Computed values

When Ca3Ni3In in Cmcm is calculated with r²SCAN, the ε″ (interband, 3 eV) is 8.7 and the ε″ (interband, 5 eV) is 2.8.

When Zr5Bi2 in C2/c is calculated with r²SCAN, the N(E_F) with SOC is 0.89 per eV per atom.

We ran GGA-PBEsol on MnCoSn in I4mm, #107 and found that its bulk elastic modulus is 116 GPa.

We ran r²SCAN on Ba2Sr8Zn in C2/m, #12 and found that its barium electric field gradient (EFG) asymmetry parameter is 0.35 and its zinc electric field gradient (EFG) asymmetry parameter is 0.39.

When electrons as charge carriers in GeRuS in Pmn21, #31 is calculated with HSE06+SOC, the 300 K Seebeck coefficient when doped to 1e+18 carriers per cubic centimeter is -522 μV/K, the 300 K Seebeck coefficient when doped to 1e+19 carriers per cubic centimeter is -327 μV/K, the 300 K Seebeck coefficient when doped to 1e+20 carriers per cubic centimeter is -156 μV/K and the 300 K Seebeck coefficient when doped to 1e+21 carriers per cubic centimeter is -58 μV/K.

We ran LDA on ordered LiBr0.5I0.5 in P4/mmm, #123 and found that its bulk elastic modulus is 29 GPa.

We ran GW (G0W0@r²SCAN) on Bi2SnSe4 in R-3m, #166 and found that its computed direct band gap is 0.78 eV, its Z factor at the valence band edge is 0.76, its QP weight at the CBM is 0.78, its computed band-gap energy (incl. SOC) is 0.29 eV and its computed direct band gap with SOC is 0.29 eV.

We ran r²SCAN on Ba2LaRuO6 in P-1, #2 (remark: not the ground state) and found that its unit cell dimension a is 6.024 Å, its b lattice parameter is 6.026 Å and its unit-cell edge length c is 6.060 Å.

When TiWCSi in R3m, #160 (+2.4% biaxial strain in the (0001) plane) is calculated with PET-MAD-S 1.6 (machine-learned potential), the energy difference ΔE with respect to the unstrained lattice is 14.35 meV atom⁻¹ and the mean in-plane stress (negative in compression) is 7.317 GPa.

We ran r²SCAN on Ti3VN in Pm-3m, #221 and found that its average Bader volume of Ti is 12.2 Å³, its average Bader volume of V is 21.4 Å³ and its average Bader volume of N is 11.4 Å³.

We ran r²SCAN+U on Sr2CoRhO5 in Cmc21, #36 and found that its average Bader charge of Sr is 1.59 e, its average Bader charge of Co is 1.55 e, its average Bader charge of Rh is 1.26 e and its average Bader charge of O is -1.20 e.

We ran r²SCAN on Ti2GaSi in P21/m, #11 and found that its average Bader volume of Ti is 11.2 Å³, its average Bader volume of Ga is 19.2 Å³ and its average Bader volume of Si is 20.6 Å³.

We ran r²SCAN+rVV10 shifted to the HSE06 gap on CsYZnTe3 in Cmcm, #63 and found that its RI at 589 nm (along a) is 2.91, its n_b(589 nm) is 2.61 and its refractive index at 589 nm for light polarized along c is 2.86.

When GdAgO2 in P63/mmc, #194 is calculated with r²SCAN, the average Bader volume of Ag is 24.8 Å³, the average Bader volume of Gd is 14.9 Å³ and the average Bader volume of O is 14.6 Å³.

When SrGd2O4 in Fd-3m, #227 is calculated with r²SCAN, the VB1–VB2 splitting in the spin channel of the VBM is 0.24 eV.

We ran r²SCAN on Ir5Al6 in Immm, #71 and found that its unscreened plasma frequency is 4.37 eV, its Fermi-surface rms average of v_F is 6.72 ×10⁵ m/s, its ρλ is 19.2 ×10⁻¹⁶ Ω m², its ħω_p,min is 3.07 eV, its Drude plasma energy (maximum over directions) is 5.71 eV and its product of resistivity and electron mean free path along the most favourable axis is 11.4 ×10⁻¹⁶ Ω m².